Calculated properties

crystal	symmetry	case	experiment	theory	K_0 [GPa]
MgSbF5	P-1	on the lattice of MgAuF5	-	PBEsol	33
fcc Al	-	-	bulk modulus 72.2 GPa (300 K)	MS2	83
KScS2	P-3m1	-	-	HSE06	52
calcium copper oxide (CaCu7O12)	Im-3, cubic	-	-	r²SCAN	198
F6GeSr	R-3, rhombohedral	-	-	r²SCAN+rVV10	23
palladium indium boride (Pd8InB)	P3m1, trigonal	-	-	PBEsol	187
Cu2MgS2Se2Si	Fmm2, orthorhombic	-	-	r²SCAN	73
bismuth gold fluoride (BiAuF8)	P21/m, monoclinic	-	-	r²SCAN+rVV10	39